DFT results

According to r2SCAN, from the Fermi surface, tetragonal ScTiRu$_4$AlSi (P4/mmm, tetragonal) has a ⟨ω$_p$⟩ of 4.32 eV.
According to r2SCAN, from the Fermi surface, cubic palladium silicide (PdSi$_2$) (Fm$\bar{3}$m, cubic) has a ⟨ω$_p$⟩ of 5.98 eV.